Formula, Space group, Functional, Remark, Highest zone-center phonon [cm⁻¹]
hexagonal VTe2 (vanadium ditelluride), No. 186, rVV10, without LO-TO splitting, 254